First-principles data

compound; space group; case; measured; functional; remark; result
potassium copper phosphate (KCuPO4); Cmce, #64; -; -; HSE; -; maximum absolute site-projected moment within Cu spheres 0.74 Bohr magnetons
PtZnAc2O6; P21/c, #14; -; -; r²SCAN; -; "mean net atomic charge of Zn from Bader analysis 1.40 e; mean net atomic charge of Pt from Bader analysis 1.50 e; mean net atomic charge of Ac from Bader analysis 2.29 e; mean net atomic charge of O from Bader analysis -1.25 e"
ordered Ba0.5Ca0.5As; P-62m, #189; -; -; r2SCAN + spin-orbit coupling; The undoped crystal's own electrons and holes change the coefficient by 10 μV/K or more up to 10¹⁹ per cm³ at 300 K, up to 10²⁰ at 600 K and up to 10²⁰ at 900 K, and the second set's often at heavier doping and lower temperature too. Those values, of which some even have their sign reversed, hang on the gap, and on giving electrons and holes the same relaxation time. r2SCAN usually makes a gap too narrow. HSE06 gives these bands a gap of 0.46 eV; "undoped electrical conductivity over relaxation time at room temperature 0.11 ×10¹⁸ per Ω m s; undoped electrical conductivity over relaxation time at 600 K 1.6 ×10¹⁸ per Ω m s; undoped electrical conductivity over relaxation time at 900 K 5.1 ×10¹⁸ per Ω m s"
long-period superstructure epsilon-SnCu3; -; -; SnCu3 (ε): formation enthalpy = -30 kJ/mol; r²SCAN; -; heat of formation 0.0 eV per atom
AlCr8; I4/mmm, #139; +0.5% uniaxial strain along [001]; -; r²SCAN; -; volume per atom 12 Å³/atom
Al4CuIrBa2; Amm2, #38; -; -; PET-OMat-S (machine-learned potential); -; volume per atom 24 Å³/atom
Nb2Hf2Ge3; R-3m, #166; -; -; MACE-MPA-0 (machine-learned potential); -; heat of formation -0.3 eV per atom
Ir3La7; P63mc, #186; -; -; r²SCAN; -; "bandwidth of hyperbolic dispersion 0.00 eV; average interband dielectric loss factor ε″ over the 800–2500 nm band 47"
Mg2Si2AsP3; C2; at 600 K; -; r²SCAN; -; "lattice thermal conductivity (κ_l) along [100] 8.5 W/m-K; lattice contribution to the b-axis thermal conductivity 8.2 W/m-K; κ_lat (c axis) 9.4 W/m-K"
BaZnPb; P63/mmc; (11-24) surface; -; r2SCAN+rVV10; -; E_vac − E_VBM 3.4 eV
Gd3TaO7; C2221; -; -; r²SCAN; -; magnetization M 0.0 Bohr magnetons per atom
Cs3SrAs2O8; C2/m, #12; -; -; r2SCAN shifted to the HSE06 gap; -; "refractive index extrapolated to infinite wavelength 1.82; high-frequency relative permittivity 3.31; refractive index at 589 nm 2.47; birefringence in the long-wavelength limit 0.384; Δn at 589 nm 1.798; threshold energy for direct absorption of 1 per micrometer 2.20 eV"
Al3AgZr2; R-3m, #166; -; -; r²SCAN; -; DOS(E_F) 0.50 per eV per atom
Cu3Pd4Ta; I4/mmm, #139; -; -; r²SCAN; -; "ω_p 3.73 eV; root-mean-square Fermi velocity 4.03 ×10⁵ m/s; ρλ 15.3 ×10⁻¹⁶ Ω m²; plasma frequency along the direction where it is lowest 3.55 eV; largest principal plasma frequency 3.81 eV; product of bulk resistivity and mean free path (ρ_0λ) along the optimal axis 13.3 ×10⁻¹⁶ Ω m²"
Al5W; R32, #155; +1.2% uniaxial strain along [1-100]; -; EAM (force field); doubtful: it relaxed to a cell whose proportions differ from the given one's by over 8%; wavenumber of the lowest-lying optical phonon at the Brillouin zone centre (negative if imaginary) 67.02 cm^-1
CrLa6Ge2Se14; P1, #1; -; -; r2SCAN+rVV10; -; "elastic constant C45 1.0 GPa; elastic constant C46 -1.3 GPa; elastic constant C56 0.3 GPa"
Mg2Cu3Au4; C2/m; -; -; r²SCAN; -; "bare conduction-electron plasma energy E_p 7.14 eV; minimum unscreened plasma energy over polarizations 6.77 eV; −Re(ε)/Im(ε) at a wavelength of 633 nm 2.4; solar absorptance α_s (opaque) 21 %; luminous transmittance of a 10 nm thick film 44 %; bandwidth of hyperbolic dispersion 0.00 eV"
PdRb2Se2; Immm, #71; -; -; DD-r2SCANH with spin-orbit coupling; -; calculated E_g 2.2 eV
Al4Ga3P2As5; R3m, #160; Se replacing As (site 1 of 5), 1 in 15; -; GGA-PBEsol; -; substitutional energy 0.4 eV
Co6Nb7; R-3m, #166; -; -; r2SCAN + spin-orbit coupling; -; Co orbital magnetic moment (spin quantization axis along b) 0.058 Bohr magnetons
AlCs6Sb3; P21/m, #11; -; -; r2SCAN+rVV10; -; "Cs root mean square displacement (1D RMSD) at 298 K 0.174 Å; Al root mean square displacement (1D RMSD) at 298 K 0.131 Å; Sb root mean square displacement (1D RMSD) at 298 K 0.147 Å"
HfS2Br2; P-1, #2; -; -; r2SCAN+rVV10; -; "5d orbital population per Hf atom (occupied states) 2.7; 3p orbital population per S atom (occupied states) 4.2; centre of gravity of the occupied S 3p states with respect to the top of the valence band -3.21 eV; 4p orbital population per Br atom (occupied states) 5.3; centre of gravity of the occupied Br 4p states with respect to the top of the valence band -2.71 eV"
ordered Ga0.4Al0.2In0.4As; R3m, #160; on the lattice of Ga2AlIn2Sb5; -; r²SCAN; -; wavenumber of the lowest-lying optical phonon at the Brillouin zone centre (negative if imaginary) 38.01 cm^-1
AgYSe2; P212121, #19; electron transport; -; r2SCAN + spin-orbit coupling; -; "S at carrier concentration 1e+18 cm⁻³ and T = 600 K -654 μV K⁻¹; S at carrier concentration 1e+19 cm⁻³ and T = 600 K -456 μV K⁻¹; S at carrier concentration 1e+20 cm⁻³ and T = 600 K -261 μV K⁻¹; S at carrier concentration 1e+21 cm⁻³ and T = 600 K -99 μV K⁻¹"
Pt4La3Si2; C2/m, #12; -; -; r²SCAN; -; DOS(E_F) 0.53 per eV per atom
a-SiCaMgBON (25.9 at.% Si, 6.4 at.% Ca, 5.5 at.% Mg, 4.7 at.% B, 31.7 at.% O and 25.9 at.% N); -; -; -; r2SCAN+rVV10; a learned potential made the glass; "harmonic phonon specific heat at 500 K 0.976 kJ/(kg K); harmonic phonon specific heat at 600 K 1.04 kJ/(kg K)"
Zn2CaAs2; P-3m1, #164; As-on-Zn antisite; -; HSE; further charges may be stable; "E(+/0) - E_VBM 1.28 eV; E_CBM - E(+/0) 0.00 eV"
CuTbSrS3; Cmcm, #63; -; -; r²SCAN; 4f levels left out; "convex hull distance ΔE_hull 0.0 meV atom⁻¹; density 5.13 g/cm3"
PtRhLaP; P4/nmm, #129; -; -; r²SCAN; -; "P-site V_zz 0.79 ×10²¹ V/m²; η_Q(P) 0.00"
ordered Mg0.75Hg0.25S; P-43m, #215; -; -; r²SCAN; -; highest polar LO phonon frequency 406 cm^-1
TiZr2Al; P4/mmm, #123; on the lattice of MgZr2Ti; -; WC; -; "average DOS within approximately ±0.2 eV of the Fermi level 1.213 states/eV per atom; average electron speed at the Fermi level 2.606 10⁵ m/s"
WCu2Te4; P-42m, #111; -; -; r2SCAN+rVV10 and r2SCAN; signs depend on the cell's orientation; "piezoelectric constant e14 0.02 C m⁻²; piezoelectric constant e36 0.15 C m⁻²"